At the r2SCAN+rVV10 level, BaUTe6 (No. 14) shows a distance to the convex hull of 11 meV atom⁻¹, a crystal binding energy relative to isolated atoms of 3.85 eV per atom, a volumetric mass density of 6.89 g/cc and a formation energy per atom including spin-orbit coupling of -0.938 eV per atom.
According to r2SCAN meta-GGA, the Y2RuZn(100) surface (No. 123) (a half-occupied layer of Y termination above RuZn) has a work function of 2.83 eV.
At the WC level, Ag2ScInS4 (No. 82) shows a calculated electronic band gap of 1.43 eV.
At the r2SCAN meta-GGA level, MnSb (Pmma) shows a per-atom electron population of the occupied Mn(3d) states of 5.6, an occupied Mn 3d band center relative to the Fermi level of -3.29 eV, a per-atom electron population of the occupied Sb(5s) states of 1.8, an occupied Sb 5s band center relative to the Fermi level of -9.47 eV, a per-atom electron population of the occupied Sb(5p) states of 3.7 and an occupied Sb 5p band center relative to the Fermi level of -3.09 eV.
According to r2SCAN meta-GGA, Mg3Pd2Al7 (No. 166) has a V/N of 17.5 Å3/atom.
According to r2SCAN with HSE06 band edges, a La_{Al} center in Al7BN8 (No. 8) (on the 4b lattice site at 0.34, 0.24, 0.17) (remark: further charges may be stable) has a ZPL position for electron capture by a center of charge +1 of 3.82 eV and a PL peak position for radiative electron capture by the +1 charge state of 3.54 eV.
At the r2SCAN+rVV10 level, C15H8Br2N2 (No. 2) shows a hole mass 9° off the a-axis of 3.0 m_e and an effective mass of holes at 13° to the ab-plane normal of 7.7 m_e.
At the HSE06+D3 level, Zn2P2Se6 (No. 12) shows a formation energy of -0.39 eV per atom.